formula, space group, functional, cell volume [Å³], number of atoms in the cell
Ti2TaVC4, #12, PBEsol, 159.1, 16